r2SCAN+rVV10 gives Ba₂GeS₄ (P2₁/m, no. 11) an energy above hull of 0.0 meV/atom, a cohesive energy of 4.71 eV/atom and a density of 4.13 g/cm³. Experiment gives Ba2GeS4 (orthorhombic, Pnma) a density of 4.15 g/cm³.
HSE06 + SOC gives electron transport in CuIn₃P₂Te₂ (P-4m2, no. 115) a Seebeck coefficient at 300 K (doping 1e+18 per cm³) of -180 μV/K, a Seebeck coefficient at 300 K (doping 1e+19 per cm³) of -58 μV/K and a Seebeck coefficient at 300 K (doping 1e+20 per cm³) of -42 μV/K.
r2SCAN+rVV10 gives Ta₂C(0001) deposited on tetragonal HfO₂(101) (remark: this method failed a lab check: work of separation) a work of separation of 2.15 J/m².
DFT-r2SCAN gives Sr5Cu2O8 (I4/mmm) a hole mass (in the ab plane) of 0.98 m_e and a hole mass (along c) of 8.3 m_e.
DFT-r2SCAN predicts that Ni₂RhCu₂ (C2/m, no. 12) has a volume of 11.6 Å³/atom.
r2SCAN + SOC predicts that holes in SrIn (Fdd2) (remark: The undoped crystal's own electrons and holes change the coefficient by 10 μV/K or more up to 10²⁰ per cm³ at 300 K, up to 10²¹ at 600 K and up to 10²¹ at 900 K, and the second set's often at heavier doping and lower temperature too. Those values, of which some even have their sign reversed, hang on the overlap, and on giving electrons and holes the same relaxation time. r2SCAN can close a real gap. HSE06 gives these bands no gap) has a Seebeck coefficient at 600 K (doping 1e+18 per cm³) of -65 μV/K, a Seebeck coefficient at 600 K (doping 1e+19 per cm³) of -64 μV/K, a Seebeck coefficient at 600 K (doping 1e+20 per cm³) of -50 μV/K and a Seebeck coefficient at 600 K (doping 1e+21 per cm³) of 59 μV/K.
DFT-r2SCAN predicts that Nd₂O₂Se (P-3m1, no. 164) has a shear modulus of 57.6 GPa, a Young's modulus of 147 GPa, a Poisson ratio of 0.27, a density of 6.78 g/cm³, a hydrostatic bulk modulus of 108 GPa and a universal anisotropy index of 0.11.
DFT-r2SCAN gives Y₃IrPdAgIn₃ (P-6, no. 174) a nearest neighbours (Ag–In) of 2.82 Å, a nearest neighbours (Pd–In) of 2.84 Å, a nearest neighbours (Ir–In) of 2.90 Å and a nearest neighbours (Y–Ir) of 2.93 Å.